Within PET-OMat-S (machine-learned potential), barium hafnium sulfide (P3m1) is found to have a volume of the conventional unit cell of 127.6 Å³ and a number of atoms in the cell of 5.
Within r2SCAN, Co4NiIrCu2 (P2/m) is found to have a volume of the conventional unit cell of 92.89 Å³ and a number of atoms in the cell of 8.
Within r2SCAN+rVV10, Sr2CuAl (R3m) is found to have a volume of the conventional unit cell (hexagonal axes, Z = 3) of 404.6 Å³ and a volume per atom of 33.72 Å³.
Within PBEsol, Heusler FeCo2Ga is found to have a volume of the conventional unit cell (16 atoms) of 179.1 Å³.
ScIr2Ga (Fm-3m) was studied in PBEsol, where its volume of the conventional unit cell equals 237.0 Å³ and its number of atoms in the cell equals 16.
ruthenium monosulfide (P4/nmm) was studied in r2SCAN+rVV10, where its volume of the conventional unit cell equals 71.68 Å³ and its number of formula units Z equals 2.
Within rev-vdW-DF2, WMoN2Br2 (P-6m2) is found to have a volume of the conventional unit cell (6 atoms) of 89.54 Å³ and a volume per atom of 14.92 Å³.
YSc2Ag2 (P4/mbm) was studied in r2SCAN, where its volume of the conventional unit cell (10 atoms) equals 228.9 Å³.
Within r2SCAN+rVV10, CdGaAlTe4 (I-4) is found to have a volume of the conventional unit cell of 448.8 Å³ and a number of atoms in the cell of 14.
Within r2SCAN+U+rVV10, MgCr2F12 (P-1) is found to have a volume of the conventional unit cell of 176.4 Å³ and a number of formula units Z of 1.
Within r2SCAN+rVV10, CoH3TeO6 (P6_3) is found to have a volume of the conventional unit cell of 203.3 Å³, a number of formula units Z of 2 and a volume per atom of 9.240 Å³.
K4TlNp3O12 (Im-3m) was studied in r2SCAN, where its volume of the conventional unit cell equals 636.4 Å³, its number of formula units Z equals 2 and its volume per atom equals 15.91 Å³.